Formula & Symmetry & Case & Method & Result \\
\hline
Sr4Pt3Ga & Pmm2 & - & r2SCAN meta-GGA & N(E_F) 0.36 per eV per atom \\
YAgAuZn & F-43m, No. 216 & - & r2SCAN meta-GGA & unscreened plasma frequency 5.96 eV; root-mean-square Fermi velocity 7.04 ×10⁵ m/s; resistivity–mean free path product (ρλ) 10.4 ×10⁻¹⁶ Ω m² \\
RbLuO₂ & R-3m, No. 166 & point defect Ce_Lu & r²SCAN with HSE06 band edges & emission FWHM at 300 K for hole capture in charge state 0 0.64 eV \\
Bi₂CuIrO₈ & Cmmm, No. 65 & - & r²SCAN+U & NN Ir–O separation 1.91 angstrom; NN Cu–O separation 1.93 angstrom; NN Bi–O separation 2.13 angstrom \\
BeIn2Po4 & I-4 & - & r²SCAN+SOC & r2SCAN E_g w/ SOC 0.00 eV \\
Pt₂TiO₆ (0001) surface & P-31m, No. 162 & - & r2SCAN meta-GGA & E_vac − E_VBM 6.84 eV \\
LaNi₂(111) (Fd-3m)/Si(111) (Fd-3m) & - & - & r²SCAN+rVV10 & shortest nearest-neighbor distance across the interface 2.24 angstrom \\
TiPt₉Cu₂ & I4/mmm, No. 139 & I4/mmm configuration, 67% heteroatomic pairs & DFT (PBEsol) & ΔE_f -0.37 eV/atom \\